We ran r2SCAN+rVV10 on WCu$_3$Te$_4$ (P$\bar{4}$3m) and found that its states at Fermi level with spin-orbit coupling is 0.64 per eV per atom.
When Ag2ZnSbS4 (I-4) is calculated with r2SCAN, the states at Fermi level with spin-orbit coupling is 0.30 per eV per atom.
We ran r2SCAN on VTi$_2$Hf (P4/mmm) and found that its states at Fermi level with spin-orbit coupling is 1.07 per eV per atom and its cohesive energy with spin-orbit coupling is 4.97 eV/atom.
We ran r2SCAN+rVV10 on Ti$_3$Te$_4$ (C2/m) and found that its states at Fermi level with spin-orbit coupling is 0.47 per eV per atom.
When Pt$_2$HfScSr (I$\bar{4}$m2) is calculated with r2SCAN, the states at Fermi level with spin-orbit coupling is 0.91 per eV per atom.
When Sn$_4$Ag$_4$Y$_2$La (Immm) is calculated with r2SCAN, the states at Fermi level with spin-orbit coupling is 0.22 per eV per atom.
When Hf$_{27}$P$_{16}$ (Immm) is calculated with r2SCAN, the states at Fermi level with spin-orbit coupling is 0.42 per eV per atom and the cohesive energy with spin-orbit coupling is 6.22 eV/atom.
We ran r2SCAN on Pt$_4$NiBa$_2$Sb$_3$ (P$\bar{4}$m2) and found that its states at Fermi level with spin-orbit coupling is 0.46 per eV per atom.